Simulation summary

[rVV10] ScGaZnO4 in R3m, +1.5% biaxial strain in the (0001) plane: strain energy = 4.098 meV atom⁻¹, mean in-plane stress (negative in compression) = 3.911 GPa
[PET-OMat-S (machine-learned potential)] GaAl₂N₃ in #139, -1.6% (001) biaxial strain: strain energy = 6.083 meV atom⁻¹, mean in-plane stress (negative in compression) = -7.183 GPa
[DFT-HSE06] Sc₂ZrNiCu₂Al₃ in #38, +2.25% (100) biaxial strain (remark: doubtful): strain energy = 6.032 meV atom⁻¹
[rVV10] GeF₄ in #15, +3% (010) biaxial strain: strain energy = 1.804 meV atom⁻¹, mean in-plane stress (negative in compression) = 0.618 GPa
[rVV10] Na2H11PO8 in Pmn21, -1.5% uniaxial strain along [100]: strain energy = 0.296 meV atom⁻¹, uniaxial stress σ (positive in tension) = -0.659 GPa
[GFN1-xTB (tight binding)] fluorite-type CoSi2 in Fm-3m, +2% biaxial strain in the (111) plane: strain energy = 7.995 meV atom⁻¹, mean in-plane stress (negative in compression) = 4.575 GPa
[r²SCAN+SOC] YbHgSn in #186, -2% (0001) biaxial strain: strain energy = 7.953 meV atom⁻¹, mean in-plane stress (negative in compression) = -2.707 GPa
[r²SCAN+D4] In₂O₃ in #12, under uniaxial strain of -1.5% in the [100] direction: strain energy = 1.006 meV atom⁻¹, uniaxial stress σ (positive in tension) = -1.761 GPa